DFT results

At the Meep, on r2SCAN level, Sc$_{4}$ZrAu$_{5}$ (space group C2/m, monoclinic) (gap: HSE06, wavelength: 248, period: 100, width: 30, height: 150) shows an extinction ratio of the wire grid at 248 nm of 41.1 dB and a wire-grid transmittance T at λ = 248 nm of 43 %.
According to Meep, on r2SCAN+U, Sr$_{3}$TiRuO$_{7}$ (space group I4mm, tetragonal) has an extinction ratio of the wire grid at 248 nm of 18.6 dB and a wire-grid transmittance T at λ = 248 nm of 52 %.
At the Meep, on r2SCAN+U+rVV10 with the gap of HSE06 level, Li$_{2}$Mn$_{2}$Si$_{2}$O$_{7}$ (space group Ama2, orthorhombic) shows an extinction ratio of the wire grid at 248 nm of 0.2 dB and a wire-grid transmittance T at λ = 248 nm of 99 %.